compound & symmetry & system & functional & remark & result \\
\hline
Bi2FeMgO6 & #146 & point defect Li_Mg, substituted fraction x = 1/4 & DFT-LDA & doubtful: it includes the strain energy of another functional's geometry & substitution energy E_sub 0.16 eV \\
GaZnSr & #12 & - & r2SCAN meta-GGA & - & (ρλ)_max (worst transport axis) 33.9 ×10⁻¹⁶ Ω m² \\
SnAg2BaS4 & #23 & - & DFT-LDA & - & formation energy from the elements -0.79 eV/atom \\
diamond-cubic carbon & - & vacancy-mediated boron diffusion on the carbon sublattice, 1- charge state, unpaired electrons: 2 & RPA+ on HSE06's orbitals & The program warned of lost_moment; this method missed its lab check & migration energy E_m for 3D transport 4.25 eV \\
Sr2IrO8H8 & #14 & - & r2SCAN meta-GGA & without LO-TO splitting & maximum zone-center phonon frequency (no LO-TO splitting) 3762 cm⁻¹ \\
Ga4ZnLa5 & #123 & - & r2SCAN meta-GGA & - & second-order elastic constant C11 75.2 GPa; second-order elastic constant C12 38.1 GPa; second-order elastic constant C13 45.6 GPa; second-order elastic constant C33 74.5 GPa; second-order elastic constant C44 38.7 GPa; second-order elastic constant C66 36.5 GPa \\
Pb2NbO8Se2Cl & #4 & - & r2SCAN shifted to the HSE06 gap & - & long-wavelength refractive index 2.05; electronic part of the relative permittivity (ε_el) 4.22; real refractive index (589 nm) 2.11; zero-frequency electronic birefringence Δn(0) 0.131; birefringence Δn at 589 nm 0.144; Abbe value 26 \\
AlMg12Ca16 & #8 & - & r2SCAN meta-GGA & - & shortest Mg–Mg bond length 3.06 angstrom; d_NN(Mg–Al) 3.15 angstrom; d_NN(Ca–Al) 3.29 angstrom; d_NN(Ca–Mg) 3.41 angstrom; shortest Ca–Ca bond length 3.47 angstrom \\
SnLa6P2Se3 & #12 & - & r2SCAN+rVV10 & - & g(E_F) 0.35 per eV per atom \\
HgCu2GeTe2Se2 & #5 & - & r2SCAN+rVV10 & - & bulk modulus B_0 60 GPa \\
FeMn4 & #87 & - & rMS-RPBEl & - & density of states within about 0.4 eV of the Fermi energy 1.353 states/eV per atom; near-E_F spin polarization 47.81 %; maximum local spin moment 2.242 μB \\
PuPaO4 & #141 & - & r2SCAN+U & - & Pa local moment 0.11 μB; Pu local moment 4.37 μB \\
Zn4Cu3MgLa2 & #115 & - & r2SCAN meta-GGA & - & 5d orbital population per La atom (occupied states) 2.7; occupied La 5d band center relative to the Fermi level -2.06 eV; 4f orbital population per La atom (occupied states) 0.2; occupied La 4f band center relative to the Fermi level -1.47 eV; 3d orbital population per Cu atom (occupied states) 9.8; occupied Cu 3d band center relative to the Fermi level -3.12 eV \\
SrPt2P2 & P4/nmm & - & r2SCAN meta-GGA & - & Re ε_r at 633 nm wavelength -4.9; imaginary permittivity ε″ at 633 nm 12 \\
SnTiO4 & #8 & (010) surface plane, O termination above TiSnO2, from the bulk band edges & HSE06 hybrid DFT & - & surface ionisation energy 8.72 eV \\
Sr3B8O13F4 & #8 & - & r2SCAN meta-GGA & - & formation energy from the elements -3.03 eV/atom \\